First-principles data

- Ca3Cu2Zn2P4 (space group P-3m1): PBEsol cell volume 200.5 Å³, number of formula units Z 1
- Ti3WRu2 (space group P4/mmm): r²SCAN cell volume 89.40 Å³, number of atoms in the cell 6, volume per atom 14.90 Å³